{"formula": "SrAuZn2Si", "sg": "Imm2, #44", "xc": "r2SCAN", "gold 5d occupation number per atom": 9.7, "EF-referenced center of mass of the occupied Au 5d partial DOS [eV]": -5.05, "zinc 3d occupation number per atom": 10, "EF-referenced center of mass of the occupied Zn 3d partial DOS [eV]": -7.50, "silicon 3p occupation number per atom": 3.9, "EF-referenced center of mass of the occupied Si 3p partial DOS [eV]": -2.85}
{"formula": "La2AlSb4", "sg": "P-4m2", "xc": "r2SCAN+rVV10", "G-modulus [GPa]": 34.3, "Young's modulus [GPa]": 86.3, "Poisson's ratio (μ)": 0.26, "density [g cm⁻³]": 6.40, "B [GPa]": 58.0, "A^U": 0.57}
{"formula": "TlAsF6", "sg": "R-3, #148", "xc": "r2SCAN", "specific isochoric heat capacity cv at T = 298 K [kJ/(kg K)]": 0.405}
{"formula": "SrLaCuSi3", "sg": "Fmmm, #69", "xc": "r2SCAN", "magnitude of e²qQ/h at the La site [MHz]": 8.10, "maximum lanthanum nuclear quadrupole resonance (NQR) frequency [MHz]": 1.73, "electric field gradient Vzz at Cu [×10²¹ V/m²]": 4.88, "Cu-site field-gradient asymmetry parameter": 0.04, "magnitude of e²qQ/h at the Cu site [MHz]": 26.0, "maximum copper nuclear quadrupole resonance (NQR) frequency [MHz]": 13.0}
{"formula": "K3Al2P3", "sg": "P2_1/m, #11", "xc": "r2SCAN with spin–orbit coupling", "spin-splitting energy ΔE (VB) [meV]": 0.00, "VB spin-splitting coefficient α [eV Å]": 0.00, "conduction-band spin splitting [meV]": 0.00, "linear spin-splitting coefficient of the conduction band [eV Å]": 0.00}
{"formula": "monolayer InSe on Rh(110)", "xc": "r2SCAN+rVV10", "remark": "the sheet didn't stay whole", "unrelaxed separation energy per unit area [J/m2]": 2.026, "interlayer spacing at the contact [Å]": 2.01, "work function Φ of the contact [eV]": 4.561}
{"formula": "Cu2OsCl6", "sg": "R-3", "xc": "r2SCAN+rVV10", "N(EF) with SOC [per eV per atom]": 0.17, "cohesive energy with SOC [eV atom⁻¹]": 3.37}
{"formula": "fcc Ni (100) on trigonal Te (10-10)", "xc": "r2SCAN+rVV10", "remark": "this method failed a lab check: work of separation", "work of interfacial separation [J/m2]": 2.46}
{"formula": "Ba3Te2O9", "sg": "P6_3/mmc, #194", "xc": "r2SCAN", "ratio of bulk modulus to shear modulus": 2.11, "longitudinal wave velocity [km s⁻¹]": 4.44, "shear wave velocity [km s⁻¹]": 2.39, "average elastic wave velocity vm [km s⁻¹]": 2.67, "Debye temperature (ΘD) [K]": 320, "minimum lattice contribution to the thermal conductivity [W/mK]": 0.83}
{"formula": "V6Mn5Co", "sg": "Immm, #71", "xc": "r2SCAN", "PDOS(EF) of vanadium 3d orbitals per eV per atom of V": 0.48, "PDOS(EF) of manganese 3d orbitals per eV per atom of Mn": 0.36, "PDOS(EF) of cobalt 3d orbitals per eV per atom of Co": 0.36}
{"formula": "Bi2Se3", "sg": "C2/m", "xc": "r2SCAN with spin–orbit coupling", "r²SCAN energy gap with spin-orbit interaction [eV]": 0.39, "observed": "Bi2Se3 (tetradymite, R-3m): band gap 0.27 eV (298 K)"}
{"formula": "ScHf5P6", "sg": "C2/m, #12", "xc": "r2SCAN", "DOS(EF) [per eV per atom]": 0.37}
{"formula": "Ti2Co3NiAl6", "sg": "I4mm, #107", "case": "at 1.5 GPa", "xc": "r2SCAN", "average volume per atom [A^3/atom]": 12.8}
{"formula": "MgMn(CO3)2", "sg": "R-3, #148", "xc": "r2SCAN+U", "average self-force constant of Mg [N/m]": 156, "average self-force constant of Mn [N/m]": 129, "average self-force constant of C [N/m]": 915, "average self-force constant of O [N/m]": 408}
{"formula": "MnZn5In11AlSn6Sb24", "sg": "P1", "xc": "r2SCAN+rVV10", "average volume per atom [A^3/atom]": 32.8}
{"formula": "InUCl4", "sg": "C2/c, #15", "xc": "r2SCAN+U", "average electron effective mass [mₑ]": 4.30}
{"formula": "Pb4ZrTi3O12", "sg": "I4mm, #107", "xc": "r2SCAN", "one-dimensional rms displacement of Pb atoms at 298 K [Å]": 0.098, "one-dimensional rms displacement of Zr atoms at 298 K [Å]": 0.067, "one-dimensional rms displacement of Ti atoms at 298 K [Å]": 0.072, "one-dimensional rms displacement of O atoms at 298 K [Å]": 0.094}
{"formula": "TiV2MoO6", "sg": "R3, #146", "xc": "r2SCAN", "Néel temperature TN [K]": 568, "mean-field transition temperature TMF [K]": 1290, "ΘCW [K]": -1010, "energy span of the magnon dispersion [meV]": 298}
{"formula": "NiZrO3", "sg": "R-3, #148", "case": "(10-10) biaxial strain, ε = +1%", "xc": "HSE06", "average volume per atom [A^3/atom]": 11.5}
{"formula": "Zr7GeO16(011)", "sg": "P1, #1", "xc": "r2SCAN", "surface energy σ [J/m2]": 1.20}
{"formula": "RbSc2Cl7", "sg": "Cmmm, #65", "case": "(001) biaxial strain, ε = -3%", "xc": "TASK", "computed bandgap energy [eV]": 3.41}
{"formula": "MgCoZn12", "sg": "C2/m, #12", "xc": "r2SCAN", "E_f [eV atom⁻¹]": -0.04}
{"formula": "K2PtTeSe", "sg": "Imm2, #44", "xc": "r2SCAN+rVV10", "me* (DOS) [mₑ]": 2.2, "electron effective density of states (Nc) at 300 K [cm^-3]": 8.1e+19, "energy difference between the first and second conduction bands [eV]": 2.20, "mh* [mₑ]": 1.6, "m*_DOS,h [mₑ]": 2.7, "Nv at 300 K [cm^-3]": 1.1e+20}
{"formula": "ReB2-type WB2", "sg": "P63/mmc", "case": "(10-10) surface, ending in WB2 over WB2", "xc": "r2SCAN", "workfunction [eV]": 4.35}
{"formula": "alpha-LiAlO2", "case": "evaluated at temperature T = 300 K", "xc": "r2SCAN", "median vg (heat carriers, lowest-κ direction) [km s⁻¹]": 4.1, "median lifetime of heat-carrying phonons along the direction of lowest thermal conductivity [ps]": 4.9}
{"formula": "W2GaC", "sg": "P6_3/mmc, #194", "xc": "HSE06", "average volume per atom [A^3/atom]": 13.2}
{"formula": "In3GaAsSb3", "sg": "R3m, #160", "xc": "PBEsol", "frequency of the lowest Γ-point optical mode (negative values denote imaginary frequencies) [1/cm]": 27.96}
{"formula": "CsUMoO6", "sg": "Imma, #74", "xc": "HSE06", "computed Eg^dir [eV]": 0.44}
{"formula": "SrPbCdO4", "sg": "P2/m, #10", "xc": "HSE06", "computed Eg^dir [eV]": 2.29, "computed Eg^SOC [eV]": 2.08, "computed min. direct gap (incl. SOC) [eV]": 2.29}
{"formula": "C6H9N3O2", "sg": "P21", "xc": "r2SCAN+rVV10", "computed bandgap energy [eV]": 4.70}
{"formula": "wurtzite GaN", "sg": "P6_3mc, #186", "case": "(Be_Ga–Cd_Ga) defect complex", "xc": "r2SCAN", "metastable transition level ε(-/0) measured from the VBM [eV]": 0.17}
{"formula": "V3SiC", "sg": "Cmcm, #63", "xc": "r2SCAN", "E_f [eV atom⁻¹]": -0.66}